## Li6HfZr2N6 (space group P-31m)
DFT (r2SCAN) results
total magnetic moment per formula unit: 0.00 Bohr magnetons

## TiNi4PtAl2 intermetallic (space group I4/mmm)
DFT (r2SCAN) results
total moment μ_tot: 0.00 μB per formula unit

## rhodium vanadate (space group Cmcm)
r2SCAN+U results
total moment μ_tot: 0.00 μB per formula unit

## GeSb (space group P-3m1)
r2SCAN+rVV10 results
net magnetic moment: 0.00 μB/formula unit